Computed values

Calculations on Al2Sr2GeO7 (P21) with r2SCAN yield an electron density of states mass of 0.45 m_e, an effective density of conduction states at 300 K of 7.5e+18 per cm³, a distance to the next conduction band of 1.97 eV, a hole mass of 7.1 m_e, a hole density of states mass of 7.6 m_e and an effective density of valence states at 300 K of 5.3e+20 per cm³.

With r2SCAN+rVV10, we obtain for the (103) HgY3Te2 surface (Immm) a work function of 3.4 eV.

With HSE06, we obtain for SnSrS3 (Cmcm) a calculated band gap of 1.1 eV.

With r2SCAN, we obtain for CdGeO3 ilmenite a depth of the self-trapped hole's level of 1.44 eV and a hole self-trapping energy of 0.44 eV.

Calculations on the neutral Y vacancy (VY) in Ta2YN4 (Cmcm) (42-atom simulation cell) with HSE06 yield a density of states within about 0.4 eV of the Fermi level of 0.073 states/eV per atom.

Calculations on NaP (P212121) with r2SCAN yield a mean phonon frequency (Na) of 149 cm-1 and a mean phonon frequency (P) of 242 cm-1.

With r2SCAN+U shifted to the HSE06 gap, we obtain for CoNa4O3 (Cc) an onset of direct absorption at 1 per μm of 2.91 eV, a calculated onset above band gap of 0.16 eV, an onset of direct absorption at 10 per μm of 4.30 eV, a direct absorption at 589 nm of 0.00 per μm and an efficiency of an ideal solar cell 0.5 μm thick by direct absorption of 5.3 %.

Calculations on NpCu2Br6 (P21/c) with r2SCAN+rVV10 shifted to the HSE06 gap yield a refractive index at long wavelengths of 2.09, an electronic permittivity of 4.36, a refractive index at 589 nm of 2.29, a birefringence at long wavelengths of 0.218, a birefringence at 589 nm of 0.414 and an onset of direct absorption at 1 per μm of 2.33 eV.

When unstrained GaAgTe2 (chalcopyrite, I-42d) is measured, the band gap is 1.32 eV (300 K). Calculations on GaAgTe2 (R3m) (in the unit cell of AgInTe2) with WC yield a calculated band gap of 0.0 eV.

Calculations on the (101) IrRhY surface (Imma) (a half-occupied layer of Y termination above Ir) with r2SCAN yield a work function of 3.7 eV.

Calculations on IrBa (R-3m) (P = 6 GPa) with r2SCAN+D3(BJ) (remark: doubtful) yield a net magnetic moment of 0.0 μB per atom.

Calculations on Zn2Rh5FeB2 (P4/mbm) with r2SCAN yield an electrons per atom (filled shells, B 2p) of 2.4 and a band centre from the Fermi level (filled shells, B 2p) of -4.93 eV.

With r2SCAN, we obtain for Ba2PdIrO6 (C2/m) a volume of 15 Å³ per atom.

Calculations on the (01-18) Ni7Fe3Gd2 surface (R3m) with r2SCAN yield a surface energy of 1.9 J/m².

Calculations on Hg2BrI (P42cm) (on the lattice of Au2BrI) with r2SCAN+D3(BJ) yield a mean distance to the nearest neighbour of 2.852 Å and a mean distance from the Hg site to its 2 nearest neighbours of 2.880 Å.

With r2SCAN+U shifted to the HSE06 gap, we obtain for TiAl2MnO6 (R3) a refractive index at 589 nm (across c) of 2.13 and a refractive index at 589 nm (along c) of 2.07.